Na2CdZnBr4 (I-42m) by DFT (r2SCAN) -> unit cell volume (16 atoms) 544.3 Å³
intermetallic PdCu (No. 59) by hybrid DFT (HSE06) -> unit cell volume (4 atoms) 54.46 Å³